DFT results

crystal & symmetry & functional & result \\
\hline
MgCu4Sn-type Ni$_{4}$MgY & - & r2SCAN & pressure coefficient of the highest-frequency mode 5.5 cm-1/GPa; Grüneisen constant of the highest-frequency vibration 2.45; lowest mode Grüneisen parameter γ$_{i}$, excluding modes below 50 cm-1 0.7; bulk modulus of elasticity 132 GPa \\
hexagonal PdTbSb & P6$_{3}$/mmc, No. 194 & r2SCAN & bare conduction-electron plasma energy E$_{p}$ 1.90 eV; smallest principal value of unscreened ħω_p 1.27 eV; lowest plasmon energy 14.87 eV; solar absorptance at zero transmittance 51 %; visible light transmittance of a 10 nm film 25 %; width of the hyperbolic frequency range 0.09 eV \\